DFT results

SrEu4Mg (space group P4/mmm); r2SCAN meta-GGA; lowest q = 0 optical phonon frequency ν$_{opt}$ (minus sign if imaginary) 33.40 cm⁻¹
Zr$_{0.259}$Hf$_{0.741}$Se$_{2}$ (space group P-3m1, trigonal), random mixed crystal; r²SCAN+rVV10; cell volume per atom 25 A^3/atom
Mg$_{2}$MnI$_{6}$ (space group C2/m, monoclinic); rVV10; Voigt–Reuss–Hill shear modulus 10.34 GPa; VRH Young's modulus 26.51 GPa; highest spin magnetic moment among all atomic sites 4.520 μ_B; ν$_{H}$ 0.282
VNi$_{6}$Ge (space group P4/mmm, tetragonal); r2SCAN meta-GGA; unscreened Drude ħω_p 2.52 eV; smallest eigenvalue of the unscreened plasma frequency tensor 2.36 eV; energy of the lowest-lying plasmon 16.42 eV; −ε′/ε″ (633 nm) 0.30; solar absorptance of an opaque sample 33 %; T$_{lum}$ (film thickness 10 nm) 14 %
Ru3P4 (space group C2/m); r²SCAN+rVV10; highest magnetic moment on any atom 0.19 μ_B; magnetization 0.00 T; absolute value of the spin polarization at E$_{F}$ 0.00 %; energy change from FM to the most stable non-FM ordering -5 meV per magnetic atom
double perovskite lanthanum zinc titanate, V$_{\mathrm{Zn}}$ defect, at the allowed chemical potentials that minimize its formation energy; r²SCAN with HSE06 band edges (remark: further charges may be stable); defect formation enthalpy with the Fermi energy at midgap 0.42 eV
TaHfMoRh (space group P4mm, tetragonal); DFT (PBEsol); elastic stiffness constant C$_{33}$ 354.0 GPa; elastic stiffness constant C$_{44}$ 62.72 GPa; intraband plasma frequency ω$_{p}$ (isotropic average) 3.687 eV; Drude plasma frequency for light polarized in the basal plane 4.073 eV; Drude ħω_p (c-axis component) 2.757 eV; (ρλ)_avg over directions 18.94 10⁻¹⁶ Ω m²
LaSc$_{2}$Ag (space group P4mm, tetragonal); r2SCAN meta-GGA; CIELAB lightness L* 82; CIELAB a* 0.00; b* (CIELAB color) 6; CIELAB chroma C* 6
HfSi$_{4}$C$_{5}$ (space group P3m1, trigonal); GFN1-xTB (tight binding) (remark: doubtful: the cell is unstable against strain in DFT); Voigt–Reuss–Hill shear modulus 47.30 GPa; VRH Young's modulus 129.9 GPa; elastic stiffness constant C$_{11}$ 331.3 GPa; elastic stiffness constant C$_{12}$ 105.9 GPa; elastic stiffness constant C$_{13}$ 78.60 GPa; elastic stiffness constant C$_{33}$ 345.7 GPa
Ti2KF7 (space group P2/m); r²SCAN+U and HSE06; frequency of the strongest IR mode 499 cm⁻¹; intensity of the strongest IR band 1010 km/mol; sum of IR intensities 3957 km/mol; maximum polar-mode LO frequency ω$_{LO}$ 662 cm⁻¹
Ge3Se4 (space group C2/m); r2SCAN meta-GGA; a-axis length 14.49 Å; unit cell dimension b 3.755 Å; c 6.595 Å; mass density 5.512 g/cm3; nearest-neighbor distance averaged over all atoms 2.635 Å; β (conventional cell) 116.3 deg
Cd$_{2}$HgMg$_{2}$S$_{4}$Se (space group C2, monoclinic), C2 ordering, 56% unlike pairs; r2SCAN meta-GGA; heat of formation -0.9 eV per atom
MgAg$_{2}$ZrSe$_{4}$ (space group I-4, tetragonal); DFT (PBEsol); electron effective mass m* 0.76 m_0
SrMg5In2 (space group Immm); r2SCAN meta-GGA; strontium 4d density of states at the Fermi energy per eV per strontium atom 0.49; indium 5s density of states at the Fermi energy per eV per indium atom 0.031; indium 5p density of states at the Fermi energy per eV per indium atom 0.61
Mg5Al2Sn (space group I4/mcm); r2SCAN meta-GGA; N(E$_{F}$) with SOC 0.45 per eV per atom
TaNi$_{2}$Al (space group Fm-3m, cubic); DFT (PBEsol); density of states within about 0.2 eV of the Fermi energy 0.584 states/eV per atom; Fermi velocity averaged over the Fermi surface 3.508 10⁵ m/s; intraband plasma frequency ω$_{p}$ (isotropic average) 4.096 eV; (ρλ)_avg over directions 11.99 10⁻¹⁶ Ω m²
Hg3HfSe2Cl6 (space group P-3m1); r²SCAN+rVV10; mean Hg Bader volume 24.0 Å³; mean Hf Bader volume 11.4 Å³; mean Se Bader volume 30.8 Å³; mean Cl Bader volume 31.6 Å³
AgCrTeO$_{6}$ (space group Cc, monoclinic); r2SCAN meta-GGA; heat of formation -1.2 eV per atom
ZnSiSb$_{2}$ (space group I-42d, tetragonal), Sb$_{\mathrm{Zn}}$ defect; r²SCAN+rVV10 with HSE06 band edges (remark: further charges may be stable); unpaired-electron count n$_{unp}$ at a net charge of +2 1; unpaired-electron count n$_{unp}$ at a net charge of +1 0.00; unpaired-electron count n$_{unp}$ at a net charge of -1 0.00; unpaired-electron count n$_{unp}$ at a net charge of -3 0.00
RuRhAl2 (space group P4/mmm); r2SCAN meta-GGA; ε′(633 nm) -0.12; optical dielectric constant (imaginary part, 633 nm) 12
FeCo4Ga3 (space group P4/mmm), neutral Ga vacancy (8-fold site), 32-atom cell; r2SCAN meta-GGA; average outward movement of the atoms coordinating the defect site -0.015 Å; displacement d$_{max}$ of the most displaced host atom 0.092 Å
BaPd$_{4}$F$_{12}$ (space group Im-3m, cubic); r2SCAN meta-GGA; plasma energy ħω_p 2.18 eV; root-mean-square Fermi velocity 4.52 ×10⁵ m/s; ρ$_{0λ}$ product 50.3 ×10⁻¹⁶ Ω m²
hexagonal boron nitride, p-type conduction; r²SCAN + spin-orbit coupling; S at carrier concentration 1e+18 cm⁻³ and T = 300 K 710 μV K⁻¹; S at carrier concentration 1e+19 cm⁻³ and T = 300 K 512 μV K⁻¹; S at carrier concentration 1e+20 cm⁻³ and T = 300 K 314 μV K⁻¹; S at carrier concentration 1e+21 cm⁻³ and T = 300 K 118 μV K⁻¹
Sc$_{2}$HI$_{3}$ (space group C2/m, monoclinic); HSE06 hybrid DFT; theoretical bandgap 0.0 eV
C$_{17}$H$_{17}$NO$_{2}$S (space group P-1, triclinic); r²SCAN+rVV10; mean C Bader volume 10.5 Å³; mean H Bader volume 6.4 Å³; mean O Bader volume 18.4 Å³; mean N Bader volume 12.1 Å³; mean S Bader volume 5.8 Å³
Ti$_{2}$AuAgAl$_{2}$ (space group P-6m2, hexagonal); PET-OMAD-S (machine-learned potential); cell volume per atom 16 A^3/atom
HfRhNiCu (space group Pmmm, orthorhombic); MS-PBEl; theoretical bandgap 0.0 eV
NbCuRhAl (space group P4mm, tetragonal); LAK; theoretical bandgap 0.0 eV
cubic pyrochlore cadmium niobate; r2SCAN meta-GGA; magnetic moment 0.0 μB/atom
Ca$_{2}$ZrTiO$_{6}$ (space group P2$_{1}$/c, monoclinic), free carriers (electrons); HSE06 + spin-orbit coupling; S at carrier concentration 1e+18 cm⁻³ and T = 900 K -779 μV K⁻¹; S at carrier concentration 1e+19 cm⁻³ and T = 900 K -581 μV K⁻¹; S at carrier concentration 1e+20 cm⁻³ and T = 900 K -385 μV K⁻¹; S at carrier concentration 1e+21 cm⁻³ and T = 900 K -197 μV K⁻¹
PdNi7 (space group Fm-3m), Au substituting for Pd, 1 in 4; DFT (PBEsol) (remark: doubtful); total magnetization of the cell 18.05 μ_B
Au$_{2}$Ge (space group Fm-3m, cubic); SCAN; cell volume per atom 19 A^3/atom